Computed values

Crystal; Theory; Remark; Result
Pnma NiSi(001) on I-42m Cu2HgGeS4(103); r²SCAN+rVV10; this method failed a lab check: work of separation; work of separation per unit area 1.56 J m⁻²
tetragonal SrO2(001) deposited on monoclinic Rb2PaF7(20-1); r²SCAN+rVV10; -; "work of separation per unit area 0.38 J m⁻²; closest atomic contact across the interface 2.43 Å; interfacial dipole energy -0.41 eV"
trigonal Se(10-10) deposited on tetragonal GeO2(101); r²SCAN+rVV10; -; "work of separation per unit area 0.424 J m⁻²; closest atomic contact across the interface 2.80 Å; interfacial dipole energy -0.838 eV"
P63/mmc MoS2(0001) on P4/nmm LaSF(001); r²SCAN+rVV10; -; "work of separation per unit area 0.30 J m⁻²; closest atomic contact across the interface 3.45 Å; interfacial dipole energy -0.09 eV"
trigonal MgCl2(0001) deposited on tetragonal K2HgO2(110); r²SCAN+rVV10; -; "work of separation per unit area 0.190 J m⁻²; closest atomic contact across the interface 3.35 Å; interfacial dipole energy -0.0627 eV"
c-BN(110) deposited on hexagonal GaN(11-20); r²SCAN+rVV10; -; "work of separation per unit area 0.84 J m⁻²; closest atomic contact across the interface 1.56 Å; interfacial dipole energy 0.51 eV"
hexagonal NbAu2(10-10) deposited on cubic LaAlO3(110), fit 2; r²SCAN+rVV10; this method failed a lab check: work of separation; work of separation per unit area 2.09 J m⁻²
cubic BAs(111)B deposited on zircon-type ZrSiO4(100); r²SCAN+rVV10; -; "work of separation per unit area 0.92 J m⁻²; closest atomic contact across the interface 1.35 Å; interfacial dipole energy 1.20 eV"